Simulation summary

Task: estimate the r2SCAN meta-GGA result for SrAg₂Sn₂ in I4/mmm.
Answer: density of states at the Fermi energy including spin-orbit interaction 0.32 per eV per atom

Task: estimate the r2SCAN meta-GGA result for Pd₆AgSn in P4/mmm.
Answer: density of states at the Fermi energy including spin-orbit interaction 0.72 per eV per atom

Task: estimate the r²SCAN+rVV10 result for Mn₄CrTe₈ in C2/m.
Answer: density of states at the Fermi energy including spin-orbit interaction 0.34 per eV per atom

Task: estimate the r²SCAN+rVV10 result for HgTaS₂ in R-3m.
Answer: density of states at the Fermi energy including spin-orbit interaction 0.42 per eV per atom

Task: estimate the r2SCAN meta-GGA result for Nb₃PTe₃ in P6₃/m.
Answer: density of states at the Fermi energy including spin-orbit interaction 0.39 per eV per atom

Q: What does r2SCAN meta-GGA give for YAu₁₁Ga in C2/m?
A: The density of states at the Fermi energy including spin-orbit interaction is 0.32 per eV per atom.

Q: What does r2SCAN meta-GGA give for Zr6CoPt2 in Amm2?
A: The density of states at the Fermi energy including spin-orbit interaction is 0.86 per eV per atom and the E_coh (SOC) is 5.95 eV/atom.

Q: What does r2SCAN meta-GGA give for MgPd₄Au₄ in I4/mmm?
A: The density of states at the Fermi energy including spin-orbit interaction is 0.33 per eV per atom.

Q: What does r2SCAN meta-GGA give for La₂Pt₃Zn in Fmmm?
A: The density of states at the Fermi energy including spin-orbit interaction is 0.61 per eV per atom and the E_coh (SOC) is 5.12 eV/atom.

Q: What does r2SCAN meta-GGA give for HfNi₅P₂ in Immm?
A: The density of states at the Fermi energy including spin-orbit interaction is 0.70 per eV per atom and the E_coh (SOC) is 5.10 eV/atom.

Task: estimate the r2SCAN meta-GGA result for SrYAu₂Ge₂ in P-3m1.
Answer: density of states at the Fermi energy including spin-orbit interaction 0.74 per eV per atom

Q: What does r2SCAN meta-GGA give for LaAu₂Al₅ in Immm?
A: The density of states at the Fermi energy including spin-orbit interaction is 0.31 per eV per atom.